Compound & Symmetry & Method & Remark & Formation energy [eV per atom] \\
\hline
trigonal Ga$_5$InN$_6$ & P3m1, no. 156 & HSE06 hybrid DFT & doubtful: it includes the strain energy of another functional's geometry & -0.40 \\
tetragonal CuAlTe$_2$ & I-42d, no. 122 & r²SCANh & - & -0.49 \\
tetragonal Cs$_2$KAuO$_2$ & P4$_2$/mnm, no. 136 & r²SCAN+rVV10 & - & -1.15 \\
orthorhombic C$_8$O$_4$Se$_2$ & Pnnm, no. 58 & DFT (PBEsol) & doubtful: it includes the strain energy of another functional's geometry & 0.02 \\
monoclinic Mo$_2$Ni$_7$ & C2/m, no. 12 & r2SCAN meta-GGA & - & 0.02 \\
orthorhombic LaScSi$_4$ & Pbam, no. 55 & r2SCAN meta-GGA & - & -0.56 \\
tetragonal CaPd$_2$Au$_4$ & I4/mmm, no. 139 & HSE06 hybrid DFT & doubtful: it includes the strain energy of another functional's geometry & -0.44 \\
SrAg6As2 & P4/mmm & PET-MAD-S 1.6 (machine-learned potential) & - & -0.29 \\